{"compound": "hexagonal GST", "system": "valence-band holes", "method": "HSE06 + SOC", "thermoelectric power at 900 K and a carrier density of 1e+19 cm⁻³ [μV K⁻¹]": 258, "thermoelectric power at 900 K and a carrier density of 1e+20 cm⁻³ [μV K⁻¹]": 228}
{"compound": "Eu2MnSi2O7", "space_group": "P-421m", "method": "r2SCAN+U", "3p orbital population per Si atom (occupied states)": 0.8, "centre of gravity of the occupied Si 3p states with respect to the top of the valence band [eV]": -8.12, "2p orbital population per O atom (occupied states)": 4.9, "centre of gravity of the occupied O 2p states with respect to the top of the valence band [eV]": -6.65}
{"compound": "C6H12Li2O12S2", "space_group": "P-1", "method": "r2SCAN+rVV10 and r2SCAN", "Fröhlich coupling constant α for electrons": 7.64, "Fröhlich α (holes)": 8.79, "average LO phonon energy [meV]": 73}
{"compound": "Zr₂Ru₃NiSi₂Ge", "space_group": "No. 38", "method": "PBEsol", "bulk modulus K [GPa]": 205}
{"compound": "AuInI₄", "space_group": "No. 82", "system": "at the lattice parameters of AgInI₄", "method": "r²SCAN", "computed energy band gap [eV]": 1.9}
{"compound": "FrZnGaF6", "space_group": "Imma", "method": "r²SCAN", "enthalpy of formation [eV/atom]": -2.9}
{"compound": "NiPtSi₂", "space_group": "No. 11", "method": "r²SCAN", "intrinsic resistivity at 300 K [μΩ cm]": 21}
{"compound": "ZnGa₃Sb₄", "space_group": "No. 121", "method": "r2SCAN+rVV10", "ε2^inter(0.5 eV)": 1.4, "ε2^inter(0.75 eV)": 5.9, "ε2^inter(1 eV)": 7.5, "ε2^inter(1.25 eV)": 5.6, "ε2^inter(1.5 eV)": 2.8, "ε2^inter(2 eV)": 6.4}
{"compound": "YPdF6", "space_group": "P-1", "method": "r²SCAN", "rate of change of the band gap with pressure [meV/GPa]": 31.3, "computed slope of Eg versus the natural logarithm of volume [eV]": -0.44, "computed derivative of the smallest direct gap with respect to ln V [eV]": -0.38, "fractional change in magnetic moment per fractional change in volume": -0.03, "bulk modulus B [GPa]": 14.2}
{"compound": "Dy₃NiGaSe₇", "space_group": "No. 173", "method": "r²SCAN", "rms vibrational amplitude of dysprosium along a single axis at T = 0 K [angstrom]": 0.037, "rms vibrational amplitude of nickel along a single axis at T = 0 K [angstrom]": 0.049, "rms vibrational amplitude of gallium along a single axis at T = 0 K [angstrom]": 0.042, "rms vibrational amplitude of selenium along a single axis at T = 0 K [angstrom]": 0.042}
{"compound": "Mn₇InN₂", "space_group": "No. 123", "method": "r²SCAN", "modulus of rigidity (G) [GPa]": 70, "Young's modulus E [GPa]": 173}
{"compound": "BaRu2O6", "space_group": "P-31m", "method": "HSE06", "computed minimum vertical gap between the valence and conduction bands [eV]": 2.27}
{"compound": "C₁₈H₄₂N₄O₄", "space_group": "No. 2", "method": "r2SCAN+rVV10", "C45 [GPa]": -5.0, "C46 [GPa]": 7.8, "C56 [GPa]": -5.3}
{"compound": "TaPt₃", "space_group": "No. 59", "method": "r²SCAN", "phonon free energy Fph(50 K) [meV per atom]": 22, "phonon free energy Fph(100 K) [meV per atom]": 17, "phonon free energy Fph(200 K) [meV per atom]": -7, "phonon free energy Fph(298 K) [meV per atom]": -43, "phonon free energy Fph(600 K) [meV per atom]": -197, "phonon free energy Fph(1000 K) [meV per atom]": -461}
{"compound": "PtO₂N₂", "space_group": "No. 166", "method": "r2SCAN+rVV10", "rate of change of the band gap with pressure [meV/GPa]": 17.4, "computed slope of Eg versus the natural logarithm of volume [eV]": -0.43, "computed derivative of the smallest direct gap with respect to ln V [eV]": -0.70, "bulk modulus B [GPa]": 24.4}
{"compound": "zinc sulphide (ZnS)", "space_group": "No. 186", "method": "r²SCAN", "remark": "signs depend on the cell's orientation", "linear electrooptic coefficient r33 (electronic only) [pm/V]": -1.56, "linear electrooptic coefficient r13 (electronic only) [pm/V]": 0.75, "linear electrooptic coefficient r51 (electronic only) [pm/V]": 0.75}